{"compound": "Li2HfCl6", "space_group": "R-3", "system": "-3% [11-20] uniaxial strain", "method": "LDA", "energy difference ΔE with respect to the unstrained lattice [meV/atom]": 3.322, "uniaxial stress (+ tensile, − compressive) [GPa]": -1.658}
{"compound": "Hg3Tl2S2", "space_group": "Cmmm", "method": "r2SCAN+rVV10", "E_hull [meV/atom]": 96, "cohesive energy per atom [eV/atom]": 2.03, "calculated density [g cm⁻³]": 8.46, "formation energy per atom including spin-orbit coupling [eV/atom]": -0.111}